Simulation summary

CoZnO₂ (P3m1, No. 156) / rigid-ion Morse (force field) / cell volume 141.5 Å³ / number of atoms in the cell 12
BeCdZn₂S₄ (R3m, No. 160) / r²SCAN / cell volume (hexagonal axes) 470.5 Å³ / number of formula units Z 3
Ca₂LaNi (P4mm, No. 99) / MACE-MPA-0 (machine-learned potential) / cell volume 126.1 Å³ / number of atoms in the cell 4
CsAcTe2 (P63/mmc) / PBEsol / cell volume 354.5 Å³ / number of formula units Z 2 / volume per atom 44.32 Å³
HfTiGe₂Si₂ (F222, No. 22) / PET-MAD-S 1.6 (machine-learned potential) / cell volume 382.6 Å³ / number of atoms in the cell 24
LiAg₂ (Fd3̄m, No. 227) / OFR2 / cell volume (24 atoms) 450.0 Å³
BaPbCdO₂Br₂ (Cm, No. 8) / r²SCAN / cell volume 346.9 Å³ / number of formula units Z 2 / volume per atom 24.78 Å³
SrMgPt2Sn (I-4m2) / r²SCAN / cell volume (Z = 2) 222.1 Å³
Ta₂O₅ (Pmmn, No. 59) / PBEsol / cell volume (14 atoms) 193.5 Å³
NaGd(CO₃)₂ (Pmc2₁, No. 26) / r²SCAN / cell volume (20 atoms) 221.4 Å³
VCu2Ge (P4/mmm) / SevenNet-l3i5 (machine-learned potential) / cell volume 52.40 Å³ / number of atoms in the cell 4
CaRu₂Ga₂B (P4/mmm, No. 123) / r²SCAN / cell volume 95.16 Å³ / number of atoms in the cell 6 / volume per atom 15.86 Å³